Calculated properties

| crystal | symmetry | functional | vibrational entropy S_vib at T = 50 K [J/(mol K)] | vibrational entropy S_vib at T = 100 K [J/(mol K)] | vibrational entropy S_vib at T = 200 K [J/(mol K)] | vibrational entropy S_vib at T = 298 K [J/(mol K)] | vibrational entropy S_vib at T = 600 K [J/(mol K)] | vibrational entropy S_vib at T = 1000 K [J/(mol K)] | experiment |
|---|---|---|---|---|---|---|---|---|---|
| stibiocolumbite (NbSbO4) | - | r²SCAN | 10.8 | 34.8 | 85.2 | 127.2 | 217.8 | 290.4 | - |
| CuSeO3 | P2_1/c | r2SCAN+rVV10 | 8.5 | 29.0 | 70.5 | 105.0 | 179.5 | 240.0 | CuSeO3 (orthorhombic, Pbca): standard entropy 103.5 J/(mol K) (298 K) |